Computed values

HSE06 gives CdPbS2 (C2/m, #12) a cell volume of 563.0 Å³ and a number of atoms in the cell of 24. r²SCAN predicts that Hf5Nb3 (Pmmn) has a cell volume (80 atoms) of 1660 Å³. PBEsol predicts that Ta2CoCuAl4 (R-3m, #166) has a unit-cell volume (hexagonal axes) of 347.2 Å³ and a number of atoms in the cell of 24. PBEsol gives La4Cu8As5P (C2) a cell volume V of 666.2 Å³ and a number of formula units Z of 2.